DFT results

According to r2SCAN shifted to the HSE06 gap, CuAuAl2S4 [I-42m, #121] has a computed onset above band gap of 0.05 eV, an onset of direct absorption at 10 per μm of 3.64 eV, a direct absorption at 589 nm of 0.00 per μm and an efficiency of an ideal solar cell 0.5 μm thick by direct absorption of 17.1 %.
According to r2SCAN, BiRuO4 [Pc, #7] (evaluated at temperature T = 300 K) has a lattice thermal conductivity (a) of 1.6 W/(m K), a lattice thermal conductivity (b) of 2.1 W/(m K) and a lattice thermal conductivity (c) of 3.4 W/(m K).
According to r2SCAN+rVV10, La2AgSe [Cmcm, #63] has a states at the Fermi level of 0.67 per eV per atom.
At the r2SCAN level, PrMo2Si2C [P4/mmm, #123] shows a resistivity times mean free path along worst axis of 17.5 ×10⁻¹⁶ Ω m².
At the BEEF-vdW level, Sb3Se4 [C2/m, #12] shows a formation energy of -0.2 eV/atom.
According to r2SCAN+rVV10, vacancy-ordered double perovskite caesium hexachloroplatinate [Fm-3m, #225] has a distance to the next valence band of 0.00 eV.
According to r2SCAN, LiNbO2F2 [P21/c, #14] has an electron mass (along b) of 2.2 m_e, an electron mass (at 2° from c) of 11 m_e and an electron mass (at 2° from the normal to the bc plane) of 22 m_e.
At the r2SCAN+rVV10 with HSE06 band edges level, the point defect V_Ba in Ba2CaAl2As4 [C2/m, #12] shows a transition level above valence band (0/-1) of 0.04 eV, a transition level below conduction band (0/-1) of 0.80 eV, a transition level above valence band (-1/-2) of 0.14 eV and a transition level below conduction band (-1/-2) of 0.70 eV.
According to r2SCAN+rVV10 with HSE06 band edges, a cubic Au(111) contact to monoclinic MnPS3(001) (remark: this method failed a lab check: a barrier's change between two metals on one substrate) has an electron barrier of 0.581 eV and a hole barrier of 2.41 eV.
According to r2SCAN, EuBiO2I [P21/m, #11] has a magnetisation of 0.67 T.
At the r2SCAN level, La2Co2SnGeC [Cm] shows a shear modulus of 30.9 GPa, a Young's modulus of 82.7 GPa, a Poisson ratio of 0.34, a density of 7.26 g/cm³, a hydrostatic bulk modulus of 79.7 GPa and a universal anisotropy index of 2.9.
According to WC, a (110)-oriented surface of Sc3Se2S2 [C2/m, #12] (7.0 Å thick layer) has a density of states within about 0.2 eV of the Fermi level of 0.357 states/eV per atom.